{"compound": "LiCu3S8", "space_group": "C2/m", "method": "r²SCAN", "net magnetic moment [μB per formula unit]": 0.00}
{"compound": "AgF", "space_group": "P63/mmc", "method": "r²SCAN+rVV10", "net magnetic moment [μB per formula unit]": 0.00}
{"compound": "L12 PtNi3", "space_group": "Pm-3m", "method": "LAK", "net magnetic moment [μB per formula unit]": 3.06}
{"compound": "KFeV2O6", "space_group": "P4mm", "method": "PBE+U", "net magnetic moment [μB per formula unit]": 0.00}
{"compound": "Mn2SnNi9", "space_group": "P-3m1", "method": "r²SCAN", "remark": "another spin order may be lower", "net magnetic moment [μB per formula unit]": 11.89}
{"compound": "FeRuRhGe", "space_group": "F-43m", "method": "HSE06", "net magnetic moment [μB per formula unit]": 4.98}
{"compound": "ruthenium(III) iodide", "space_group": "C2/m", "method": "r²SCAN+rVV10", "remark": "another spin order may be lower", "net magnetic moment [μB per formula unit]": 1.00}
{"compound": "Mn3FeSi4", "space_group": "R3", "method": "LDA", "net magnetic moment [μB per formula unit]": 1.32}
{"compound": "Ag2FeGaS4", "space_group": "I-4", "method": "r²SCAN+rVV10", "net magnetic moment [μB per formula unit]": 0.00}
{"compound": "Cu3AlSi2B12", "space_group": "P42/mmc", "method": "r²SCANh", "net magnetic moment [μB per formula unit]": 0.00}
{"compound": "Mg17La2Co4", "space_group": "I-42m", "method": "PBE", "net magnetic moment [μB per formula unit]": 0.00}
{"compound": "SrMn2Te3", "space_group": "P-3m1", "method": "r²SCAN+SOC", "remark": "not the ground state", "net magnetic moment [μB per formula unit]": 10.00}
{"compound": "La9BiP6S2", "space_group": "P-3m1", "method": "r²SCAN", "net magnetic moment [μB per formula unit]": 0.00}
{"compound": "TiMnIr2", "space_group": "Fm-3m", "method": "r²SCAN", "net magnetic moment [μB per formula unit]": 4.93}
{"compound": "MnNi2Mg3", "space_group": "P4/mmm", "method": "r²SCAN", "remark": "not the ground state", "net magnetic moment [μB per formula unit]": 0.00}
{"compound": "Mg3Cu2ZnO6", "space_group": "Pm", "method": "LDA", "net magnetic moment [μB per formula unit]": 0.00}
{"compound": "Sc2NiGe6", "space_group": "Cmce", "method": "BEEF-vdW", "net magnetic moment [μB per formula unit]": 0.00}
{"compound": "Sc3Ge7", "space_group": "Cmmm", "method": "r²SCAN", "net magnetic moment [μB per formula unit]": 0.00}
{"compound": "Tl4NpSe4", "space_group": "C2/m", "method": "r²SCAN+rVV10", "net magnetic moment [μB per formula unit]": 3.00}
{"compound": "RbLaS2", "space_group": "R-3m", "method": "r²SCAN", "net magnetic moment [μB per formula unit]": 0.00}
{"compound": "Sr3Rh2", "space_group": "Cmmm", "method": "r²SCAN", "net magnetic moment [μB per formula unit]": 0.6}
{"compound": "Co3Fe", "space_group": "Pm-3m", "method": "PBE", "net magnetic moment [μB per formula unit]": 7.19}
{"compound": "Cs3ReCl8", "space_group": "P63mc", "method": "r²SCAN+rVV10", "net magnetic moment [μB per formula unit]": 2.00}
{"compound": "Li2Tc2N3H", "space_group": "P63/mmc", "method": "HSE06", "net magnetic moment [μB per formula unit]": 0.00}